{"formula": "GaLa₄Te₃", "sg": "P2/c", "xc": "r2SCAN+rVV10", "worst-axis ρ_0λ [×10⁻¹⁶ Ω m²]": 41.2}
{"formula": "B₂Ir₅Mg₂Ti", "sg": "P4/mbm", "xc": "r2SCAN meta-GGA", "worst-axis ρ_0λ [×10⁻¹⁶ Ω m²]": 30.5}
{"formula": "3R-NbSe₂", "xc": "r2SCAN+rVV10", "worst-axis ρ_0λ [×10⁻¹⁶ Ω m²]": 162, "degree of spin polarization of the current [%]": 28}
{"formula": "ordered HfSb₀.₅As₀.₅", "sg": "P6₃/mmc", "xc": "r2SCAN meta-GGA", "worst-axis ρ_0λ [×10⁻¹⁶ Ω m²]": 50.4}
{"formula": "Ag₂Au₃", "sg": "P-1", "xc": "r2SCAN meta-GGA", "worst-axis ρ_0λ [×10⁻¹⁶ Ω m²]": 11.4}
{"formula": "Fe₃Hf₅", "sg": "P4/mmm", "xc": "r2SCAN meta-GGA", "worst-axis ρ_0λ [×10⁻¹⁶ Ω m²]": 29.3, "degree of spin polarization of the current [%]": 62}
{"formula": "Ni₄Y₃Zn₂", "sg": "C2/m", "xc": "r2SCAN meta-GGA", "worst-axis ρ_0λ [×10⁻¹⁶ Ω m²]": 23.4}
{"formula": "ordered Hf₁.₅Zr₁.₅Pt₂", "sg": "Pm", "xc": "r2SCAN meta-GGA", "worst-axis ρ_0λ [×10⁻¹⁶ Ω m²]": 19.7}
{"formula": "AuPSe₂Y₄", "sg": "P2/m", "xc": "r2SCAN meta-GGA", "worst-axis ρ_0λ [×10⁻¹⁶ Ω m²]": 32.4}
{"formula": "Ag₃GaLa₂", "sg": "Pmm2", "xc": "r2SCAN meta-GGA", "worst-axis ρ_0λ [×10⁻¹⁶ Ω m²]": 22.1}
{"formula": "Pt5Bi2", "sg": "C2/c", "xc": "r2SCAN meta-GGA", "worst-axis ρ_0λ [×10⁻¹⁶ Ω m²]": 22.4}
{"formula": "AlIn₂Y₂", "sg": "P4/mbm", "xc": "r2SCAN meta-GGA", "worst-axis ρ_0λ [×10⁻¹⁶ Ω m²]": 22.0}
{"formula": "Ca₂Ga₃Rh", "sg": "P6₃/mmc", "xc": "r2SCAN meta-GGA", "worst-axis ρ_0λ [×10⁻¹⁶ Ω m²]": 22.7}
{"formula": "BaGa₃Ni₅", "sg": "Cmcm", "xc": "r2SCAN meta-GGA", "worst-axis ρ_0λ [×10⁻¹⁶ Ω m²]": 30.8}
{"formula": "AsBiSc₂", "sg": "P6₃/mmc", "xc": "r2SCAN meta-GGA", "worst-axis ρ_0λ [×10⁻¹⁶ Ω m²]": 57.4}
{"formula": "Co₃Ir₃Nb₂", "sg": "Pm", "xc": "r2SCAN meta-GGA", "worst-axis ρ_0λ [×10⁻¹⁶ Ω m²]": 25.2}
{"formula": "Y8Ag2In", "sg": "C2/m", "xc": "r2SCAN meta-GGA", "worst-axis ρ_0λ [×10⁻¹⁶ Ω m²]": 61.6, "degree of spin polarization of the current [%]": 27}
{"formula": "Fe₃Ni₂Rh", "sg": "Cmmm", "xc": "r2SCAN meta-GGA", "worst-axis ρ_0λ [×10⁻¹⁶ Ω m²]": 11.9, "degree of spin polarization of the current [%]": 36}
{"formula": "ordered Hf₀.₅Zr₀.₅", "sg": "Pmma", "xc": "r2SCAN meta-GGA", "worst-axis ρ_0λ [×10⁻¹⁶ Ω m²]": 16.9}
{"formula": "Au₄CaIn", "sg": "Cmcm", "xc": "r2SCAN meta-GGA", "worst-axis ρ_0λ [×10⁻¹⁶ Ω m²]": 21.3}
{"formula": "Cu₂La₆Mg", "sg": "Immm", "xc": "r2SCAN meta-GGA", "worst-axis ρ_0λ [×10⁻¹⁶ Ω m²]": 32.7}
{"formula": "Mg₄Pd₅Sn₆", "sg": "R3m", "xc": "r2SCAN meta-GGA", "worst-axis ρ_0λ [×10⁻¹⁶ Ω m²]": 15.8}
{"formula": "TaPd6Au5", "sg": "Cmmm", "xc": "r2SCAN meta-GGA", "worst-axis ρ_0λ [×10⁻¹⁶ Ω m²]": 21.4}
{"formula": "AlPd₄Sb", "sg": "Pnma", "xc": "r2SCAN meta-GGA", "worst-axis ρ_0λ [×10⁻¹⁶ Ω m²]": 30.2}
{"formula": "CMn₂PSc", "sg": "Cmcm", "xc": "r2SCAN meta-GGA", "worst-axis ρ_0λ [×10⁻¹⁶ Ω m²]": 174}
{"formula": "GaLa₂Rh", "sg": "P2₁/m", "xc": "r2SCAN meta-GGA", "worst-axis ρ_0λ [×10⁻¹⁶ Ω m²]": 25.8}
{"formula": "AuCa₄In", "sg": "C2/c", "xc": "r2SCAN meta-GGA", "worst-axis ρ_0λ [×10⁻¹⁶ Ω m²]": 30.5}
{"formula": "NiPd₂Zn₃", "sg": "P4/mmm", "xc": "r2SCAN meta-GGA", "worst-axis ρ_0λ [×10⁻¹⁶ Ω m²]": 12.2}
{"formula": "Co₂IrZr₆", "sg": "Immm", "xc": "r2SCAN meta-GGA", "worst-axis ρ_0λ [×10⁻¹⁶ Ω m²]": 29.0}
{"formula": "PtRh₆V", "sg": "P4/mmm", "xc": "r2SCAN meta-GGA", "worst-axis ρ_0λ [×10⁻¹⁶ Ω m²]": 6.56}
{"formula": "Al₂MnY₆", "sg": "P-62m", "xc": "r2SCAN meta-GGA", "worst-axis ρ_0λ [×10⁻¹⁶ Ω m²]": 106, "degree of spin polarization of the current [%]": -6}
{"formula": "Nb3WMn8", "sg": "P3m1", "xc": "r2SCAN meta-GGA", "worst-axis ρ_0λ [×10⁻¹⁶ Ω m²]": 35.9}